Computed values

When Ca2MnRuO6 (space group P21/c) is calculated with r2SCAN+U, the volume of the unit cell (Z = 2) is 222.2 Å³.